First-principles data

Q: What does DFT-r2SCAN give for the Mössbauer signal from 151Eu nuclei in monoclinic Ti4EuCa3O12 (Pm)?
A: The isomer shift against EuF3 (Eu) is -8.1 mm/s.

Q: What does DFT-r2SCAN give for the 151Eu Mössbauer spectrum of EuAu2In4 (Pnma)?
A: The isomer shift against EuF3 (Eu) is -10.8 mm/s, the quadrupole coupling (Eu) is 9.91 mm/s, the field gradient Vzz (Eu) is 7.89 ×10²¹ V/m² and the field gradient's asymmetry (Eu) is 0.52.